formula; space group; case; method; electronic density of states near the Fermi level (within about 0.4 eV) [states/eV per atom]
rhombohedral barium copper phosphide BaCu4P2; R-3m; Pb incorporated on the Cu sublattice (Pb(Cu)) (6-fold site), substituted fraction x = 1/16; r²SCAN+SOC; 0.219